Within r2SCAN+rVV10, CaNi4Bi12 [Im-3, No. 204] is found to have a unit cell volume (34 atoms) of 886.7 Å³.